DFT results

1. LiBeP (space group P63mc): DFT-r2SCAN unit cell volume 72.00 Å³, number of atoms in the cell 6
2. VMnNi$_{2}$As$_{2}$ (space group P-4m2): DFT-r2SCAN volume of the conventional unit cell (Z = 1) 88.02 Å³
3. RbCuTe (space group P6$_{3}$/mmc): r2SCAN+rVV10 cell volume 181.2 Å³, number of formula units Z 2
4. Hg$_{4}$SeS$_{3}$ (space group Cm): DFT-PBEsol cell volume V 419.3 Å³, number of atoms in the cell 16
5. rock-salt zirconium(IV) carbide: DFT-r2SCAN unit cell volume 104.7 Å³, number of atoms in the cell 8, volume per atom 13.09 Å³
6. W$_{3}$Te$_{2}$Se$_{2}$S$_{2}$ (space group P3m1): r2SCAN+rVV10 cell volume 197.2 Å³, number of atoms in the cell 9
7. CaMgS$_{2}$ (space group Cmcm): DFT-r2SCAN unit cell volume 356.5 Å³, number of formula units Z 4, volume per atom 22.28 Å³
8. MnVO3 (space group Im-3): DFT-r2SCAN volume of the conventional unit cell (Z = 8) 397.6 Å³
9. Ta$_{3}$Nb$_{3}$Ir$_{2}$ (space group Pmm2): DFT-r2SCAN unit cell volume 136.2 Å³, number of formula units Z 1
10. Ag$_{3}$Cu$_{3}$Sn$_{2}$ (space group Pmmm): DFT-PBEsol volume of the unit cell (Z = 1) 128.6 Å³
11. WSeTe (space group P6$_{3}$mc): PBE+D3(BJ) unit cell volume (6 atoms) 131.5 Å³
12. MgHfZn$_{2}$ (space group P4/mmm): DFT-PBEsol cell volume V 68.08 Å³, number of formula units Z 1
13. BaBi$_{2}$Sc$_{2}$S$_{7}$ (space group R32): DFT-PBEsol volume of the unit cell (hexagonal axes) 1274 Å³, number of formula units Z 3
14. CsCuTiSe$_{3}$ (space group Cmc2$_{1}$): DFT-r2SCAN volume of the unit cell (Z = 4) 630.7 Å³
15. HfSn$_{2}$TiS$_{8}$ (space group C2/m): DFT-r2SCAN unit-cell volume (24 atoms) 545.1 Å³, volume per atom 22.71 Å³
16. Li$_{2}$AuTaTe$_{4}$ (space group P-42m): DFT-r2SCAN volume of the conventional unit cell 272.3 Å³, number of atoms in the cell 8, volume per atom 34.04 Å³